According to anisotropic Eliashberg theory in r2SCAN, Li<sub>2</sub>CdB<sub>2</sub> in #187 has a r2SCAN superconducting critical temperature from the anisotropic Eliashberg equations of 34.4 K.
At the anisotropic Eliashberg theory in r2SCAN level, δ′-LiAl3 in Pm-3m shows a r2SCAN superconducting critical temperature from the anisotropic Eliashberg equations of 0.3 K.
According to anisotropic Eliashberg theory in r2SCAN, PtAu<sub>2</sub> in #139 has a r2SCAN superconducting critical temperature from the anisotropic Eliashberg equations of 0.0 K.